Computed values

formula	symmetry	case	measured	functional	Sommerfeld parameter γ [mJ/(mol K²)]
Ba2NiAl	R3m	on the lattice of Ba2PtAl	-	PBEsol+DMFT	12.288
Ni4MgIn5Sn2	P-42m	-	-	PBEsol+DMFT	14.27
Ni1 S2 Te1	R-3m, #166	(11-20) face, 5.1 Å thick	-	PBEsol+DMFT	9.304
Au1 Co1 S2	R-3m, #166	(10-10) face, 5.7 Å thick	-	PBEsol+DMFT	3.580
α-MoB2	P6/mmm, #191	-	MoB2 (phase not stated): Sommerfeld coefficient 3.39 mJ/(mol K²)	PBEsol+DMFT	4.014
IrCo4	I4/mmm	(101) surface, 7.6 Å film	-	PBEsol+DMFT	90.00
V2AuS4	Imm2	-	-	PBEsol+DMFT	18.585
Hf2 N1 Ti1	Immm, #71	-	-	PBEsol+DMFT	5.296
Al1 Co5	P-62m, #189	-	-	PBEsol+DMFT	62.40
B1 Co2	I4/mcm, #140	-1% axial strain in the [110] direction	unstrained B1 Co2 (I4/mcm): Sommerfeld coefficient 13.401 mJ/(mol K²)	PBEsol+DMFT	31.68
Co5 Mn1 Ta4 V2	Amm2, #38	-	-	PBEsol+DMFT	57.68
ordered MnGaAl0.5In0.5	Amm2, #38	-	-	PBEsol+DMFT	32.25